YCuS2 [Pnma] by r2SCAN meta-GGA → average voltage vs. Li down to 0.05 V 0.78 V, gravimetric Li capacity (0.05 V lower cut-off) 495 mAh/g, volume expansion on discharge to 0.05 V vs. Li metal 63 %
NiCoMo2 [Pmmm] by r2SCAN meta-GGA → shortest Mo–Co bond length 2.62 angstrom, shortest Mo–Ni bond length 2.64 angstrom
V2NiCl6 [C2/m] by r2SCAN+U → calculated direct band gap 1.48 eV
NiRu2Mo [P4/mmm], in the unit cell of NbRu2Ni by HSE06 hybrid DFT → magnetic moment per atom 0.00 μB per atom